Calculated properties

- B2 LiAg: r²SCAN unit cell volume 31.34 Å³, number of atoms in the cell 2
- Fe9Si5O20 in C2: r2SCAN+U cell volume (Z = 4) 1371 Å³, volume per atom 10.08 Å³
- LiSbF6 in Fm-3m: LDA volume of the unit cell 448.7 Å³, number of formula units Z 4
- Ba2IrN in I-42d: r2SCAN+rVV10 unit cell volume 480.6 Å³, number of atoms in the cell 16
- β-PbF2: PET-MAD-S 1.6 (machine-learned potential) volume of the conventional unit cell 208.3 Å³, number of formula units Z 4
- YTiO3 in P63/mmc: SevenNet-0 (machine-learned potential) volume of the conventional unit cell 130.2 Å³, number of formula units Z 2
- Fe8BeB15 in P1: r²SCAN cell volume V 171.8 Å³, number of formula units Z 1
- BaSrTiNbO6 in F-43m: PBEsol unit-cell volume (40 atoms) 508.3 Å³